Computed values

Crystal  Space group  Theory  Result
Ca1 H2 O4 Sr1  C2/m  r2SCAN  unit cell volume 405.4 Å³; number of formula units Z 4
Mg2 O15 Ti5 Zn3  R$\bar{3}$  r2SCAN+U  unit cell volume (hexagonal axes) 1545 Å³; number of atoms in the cell 150; volume per atom 10.30 Å³
Ta  Im-3m  r2SCAN  unit cell volume (2 atoms) 36.29 Å³
Ba2 O1 Te1  P4/nmm  r2SCAN  unit cell volume 258.8 Å³; number of formula units Z 2
Mg3 Ni4 Sr2 Zn3  Cmmm  HSE06  unit cell volume (24 atoms) 445.6 Å³
ScGaN2  R-3m  r2SCAN  unit cell volume (hexagonal axes, 12 atoms) 125.2 Å³
As4 Eu2 Na4 Si1  Cc  PBE+U  unit cell volume 1177 Å³; number of atoms in the cell 44
Au3 Sb1 Y4  I4/mmm  HSE06  unit cell volume 387.0 Å³; number of atoms in the cell 16
Mo1 Se1 Te1  R3m  SevenNet-0+D3(BJ) (machine-learned potential)  unit cell volume (hexagonal axes) 200.9 Å³; number of atoms in the cell 9; volume per atom 22.32 Å³
C4 Mo3 W1  P6$_{3}$/mmc  PET-OMAD-S (machine-learned potential)  unit cell volume 164.4 Å³; number of atoms in the cell 16; volume per atom 10.28 Å³
B2 Gd1 Re1  Pnma  r2SCAN+rVV10  unit cell volume (Z = 4) 203.5 Å³
Ir1 Li1 O6 Sn2  R3  PBEsol  unit cell volume (hexagonal axes, 30 atoms) 340.0 Å³
CS2  P63/mmc  r2SCAN+D3(BJ)  unit cell volume 81.94 Å³; number of atoms in the cell 6
Al3 As2 In3 Sb4  P3m1  MS0  unit cell volume 360.7 Å³; number of formula units Z 1
H7 K1 Mn1 Ti1  C2/m  PBE  unit cell volume 364.8 Å³; number of atoms in the cell 40
Al2 Ni1  Fm$\bar{3}$m  HSE12+SOC  unit cell volume (12 atoms) 178.5 Å³